Simulation summary

Within r2SCAN+U, KPuVBr6 (P-31c) is found to have a Pu spin moment magnitude (with SOC) of 4.66 μB, a V spin moment magnitude (with SOC) of 2.61 μB and a net spin moment μS from a spin-orbit calculation of 7.86 μB per formula unit.
Within r2SCAN, ScAgGe (10-10) (P-62m) (terminated by half a plane of Ag over Ge) is found to have a vacuum work function of 4.29 eV.
Within perturbation theory (r2SCAN), Te8Se (C2) (temperature: 300, bands: hse06, carriers: holes, doping: 19) is found to have an AMSET input high-frequency relative permittivity of 19.0.
K3NaF6 (C2/c) was studied in HSE06, where its calculated Eg (direct) equals 2.78 eV.
FrSeH (I4/m) was studied in r2SCAN+rVV10, where its hole eff. mass (ab plane) equals 2.7 mₑ and its mh* along c equals 0.76 mₑ.
Within r2SCAN with HSE06 band edges, Ga_Y in perovskite YGaO3 (at the defect's most favorable μ limit) (remark: further charges may be stable) is found to have an E_form at the VBM (q = +1) of 0.80 eV, an E_form at the VBM (q = 0) of 1.56 eV, an E_form at the VBM (q = -1) of 6.39 eV and an E_form at the VBM (q = -2) of 11.06 eV.
Ag4SiP8 (I4_1/a) was studied in r2SCAN, where its hole eff. mass (ab plane) equals 0.70 mₑ and its mh* along c equals 1.1 mₑ.
BaIn2 (P6/mmm) was studied in MS-B86bl, where its average volume per atom equals 36.7 Å³ per atom.